{"compound": "RbLuO₂", "space_group": "P6₃/mmc, no. 194", "method": "DFT (r2SCAN)", "shear modulus [GPa]": 55, "Young's modulus [GPa]": 139}
{"compound": "Tb₂Cr₂C₃", "space_group": "C2/m, no. 12", "method": "DFT (r2SCAN)", "shear modulus [GPa]": 74.5, "Young's modulus [GPa]": 193, "Poisson ratio": 0.29, "density [g/cm³]": 8.01, "hydrostatic bulk modulus [GPa]": 154, "universal anisotropy index": 0.69}
{"compound": "Sc₄C₂BiS", "space_group": "P6̄m2, no. 187", "method": "DFT (r2SCAN)", "shear modulus [GPa]": 70.3, "Young's modulus [GPa]": 174, "Poisson ratio": 0.24, "density [g/cm³]": 5.41, "hydrostatic bulk modulus [GPa]": 110, "universal anisotropy index": 0.15}
{"compound": "ZrCu6Al6", "space_group": "Immm", "method": "DFT (r2SCAN)", "shear modulus [GPa]": 87.1, "Young's modulus [GPa]": 215, "Poisson ratio": 0.24, "density [g/cm³]": 5.86, "hydrostatic bulk modulus [GPa]": 136, "universal anisotropy index": 0.14}
{"compound": "Sr2Ir2CuSi3", "space_group": "Amm2", "method": "DFT (r2SCAN)", "shear modulus [GPa]": 67.7, "Young's modulus [GPa]": 169, "Poisson ratio": 0.25, "density [g/cm³]": 7.76, "hydrostatic bulk modulus [GPa]": 110, "universal anisotropy index": 0.17}
{"compound": "MgNb2Ni9", "space_group": "P4/mmm", "method": "DFT (r2SCAN)", "shear modulus [GPa]": 97.0, "Young's modulus [GPa]": 250, "Poisson ratio": 0.29, "density [g/cm³]": 8.57, "hydrostatic bulk modulus [GPa]": 197, "universal anisotropy index": 0.42}
{"compound": "Y2ZrAg", "space_group": "P4/mmm", "method": "DFT (r2SCAN)", "shear modulus [GPa]": 30.6, "Young's modulus [GPa]": 79.1, "Poisson ratio": 0.29, "density [g/cm³]": 6.10, "hydrostatic bulk modulus [GPa]": 64.1, "universal anisotropy index": 1.0}
{"compound": "Hf₃Nb₂Al₃N", "space_group": "P6₃/mcm, no. 193", "method": "DFT (r2SCAN)", "shear modulus [GPa]": 90, "Young's modulus [GPa]": 226}
{"compound": "Fe₂RhPt₆", "space_group": "C2/m, no. 12", "method": "DFT (r2SCAN)", "shear modulus [GPa]": 88.3, "Young's modulus [GPa]": 236, "Poisson ratio": 0.34, "density [g/cm³]": 17.5, "hydrostatic bulk modulus [GPa]": 242, "universal anisotropy index": 0.73}
{"compound": "Y4CoCr3O12", "space_group": "P-1", "method": "r2SCAN+U", "shear modulus [GPa]": 105, "Young's modulus [GPa]": 269, "Poisson ratio": 0.28, "density [g/cm³]": 5.86, "hydrostatic bulk modulus [GPa]": 204, "universal anisotropy index": 0.15}
{"compound": "Sc₂TaPt₉", "space_group": "P4/mmm, no. 123", "method": "DFT (r2SCAN)", "shear modulus [GPa]": 108, "Young's modulus [GPa]": 282, "Poisson ratio": 0.30, "density [g/cm³]": 17.8, "hydrostatic bulk modulus [GPa]": 237, "universal anisotropy index": 0.35}
{"compound": "PbZrO₄", "space_group": "Cmmm, no. 65", "method": "DFT (r2SCAN)", "shear modulus [GPa]": 75, "Young's modulus [GPa]": 197}
{"compound": "BaSr₃Ca₄Co₄(PO₄)₈", "space_group": "P1, no. 1", "method": "r2SCAN+U", "shear modulus [GPa]": 38, "Young's modulus [GPa]": 98}
{"compound": "BaPtCuIn₅", "space_group": "Imm2, no. 44", "method": "DFT (r2SCAN)", "shear modulus [GPa]": 31.7, "Young's modulus [GPa]": 81.3, "Poisson ratio": 0.28, "density [g/cm³]": 8.36, "hydrostatic bulk modulus [GPa]": 61.2, "universal anisotropy index": 0.18}
{"compound": "Mn4CoGaN2", "space_group": "P-6m2", "method": "DFT (r2SCAN)", "shear modulus [GPa]": 75.8, "Young's modulus [GPa]": 183, "Poisson ratio": 0.21, "density [g/cm³]": 6.85, "hydrostatic bulk modulus [GPa]": 105, "universal anisotropy index": 0.05}
{"compound": "MnCo₂", "space_group": "Cmcm, no. 63", "method": "DFT (r2SCAN)", "shear modulus [GPa]": 110, "Young's modulus [GPa]": 274, "Poisson ratio": 0.24, "density [g/cm³]": 8.17, "hydrostatic bulk modulus [GPa]": 175, "universal anisotropy index": 0.65}
{"compound": "NaLiCrO₄", "space_group": "Cmcm, no. 63", "method": "r2SCAN+U", "shear modulus [GPa]": 22, "Young's modulus [GPa]": 58}
{"compound": "Rb₄Zr₆CCl₁₈", "space_group": "C2/m, no. 12", "method": "r2SCAN+rVV10", "shear modulus [GPa]": 3.9, "Young's modulus [GPa]": 10.9, "Poisson ratio": 0.39, "density [g/cm³]": 3.29, "hydrostatic bulk modulus [GPa]": 15.3, "universal anisotropy index": 6.2}
{"compound": "SmCuO₂", "space_group": "R3̄m, no. 166", "method": "DFT (r2SCAN)", "shear modulus [GPa]": 31.3, "Young's modulus [GPa]": 86.6, "Poisson ratio": 0.38, "density [g/cm³]": 6.20, "hydrostatic bulk modulus [GPa]": 120, "universal anisotropy index": 4.1}
{"compound": "HgCdGeSe₄", "space_group": "I4̄, no. 82", "method": "r2SCAN+rVV10", "shear modulus [GPa]": 18.1, "Young's modulus [GPa]": 46.9, "Poisson ratio": 0.30, "density [g/cm³]": 6.31, "hydrostatic bulk modulus [GPa]": 37.6, "universal anisotropy index": 1.2}
{"compound": "Zr₅GeSb₃", "space_group": "P6₃/mcm, no. 193", "method": "DFT (r2SCAN)", "shear modulus [GPa]": 70.4, "Young's modulus [GPa]": 177, "Poisson ratio": 0.26, "density [g/cm³]": 7.78, "hydrostatic bulk modulus [GPa]": 121, "universal anisotropy index": 0.03}
{"compound": "Sc₂Ag₃", "space_group": "I4/mmm, no. 139", "method": "DFT (r2SCAN)", "shear modulus [GPa]": 34.4, "Young's modulus [GPa]": 92.1, "Poisson ratio": 0.34, "density [g/cm³]": 7.17, "hydrostatic bulk modulus [GPa]": 93.8, "universal anisotropy index": 2.0}
{"compound": "Sc₄S₃", "space_group": "Cmmm, no. 65", "method": "DFT (r2SCAN)", "shear modulus [GPa]": 54, "Young's modulus [GPa]": 136}
{"compound": "CsAlS₂", "space_group": "C2/c, no. 15", "method": "DFT (r2SCAN)", "shear modulus [GPa]": 17, "Young's modulus [GPa]": 42}
{"compound": "Ba₃NiO₄", "space_group": "R3̄c, no. 167", "method": "DFT (r2SCAN)", "shear modulus [GPa]": 36, "Young's modulus [GPa]": 94}
{"compound": "Li₅Fe₅Cr₂O₁₂", "space_group": "C2, no. 5", "method": "r2SCAN+U", "shear modulus [GPa]": 91, "Young's modulus [GPa]": 227}
{"compound": "BaBi₂O₄", "space_group": "C2/m, no. 12", "method": "DFT (r2SCAN)", "shear modulus [GPa]": 12, "Young's modulus [GPa]": 30}
{"compound": "CsZnAlAs₂", "space_group": "Cmme, no. 67", "method": "r2SCAN+rVV10", "shear modulus [GPa]": 14.0, "Young's modulus [GPa]": 35.4, "Poisson ratio": 0.26, "density [g/cm³]": 4.43, "hydrostatic bulk modulus [GPa]": 24.5, "universal anisotropy index": 0.34}
{"compound": "Ag₂GaTe₃", "space_group": "Cc, no. 9", "method": "r2SCAN+rVV10", "shear modulus [GPa]": 9.1, "Young's modulus [GPa]": 25.9, "Poisson ratio": 0.41, "density [g/cm³]": 6.13, "hydrostatic bulk modulus [GPa]": 49.5, "universal anisotropy index": 2.1}
{"compound": "WSi", "space_group": "P4/nmm, no. 129", "method": "DFT (r2SCAN)", "shear modulus [GPa]": 182, "Young's modulus [GPa]": 442, "Poisson ratio": 0.21, "density [g/cm³]": 12.6, "hydrostatic bulk modulus [GPa]": 256, "universal anisotropy index": 0.43}
{"compound": "MnNbCl₆", "space_group": "R3̄, no. 148", "method": "r2SCAN+U", "shear modulus [GPa]": 19, "Young's modulus [GPa]": 46}
{"compound": "MnFe4", "space_group": "Fmmm", "method": "DFT (r2SCAN)", "shear modulus [GPa]": 47, "Young's modulus [GPa]": 123}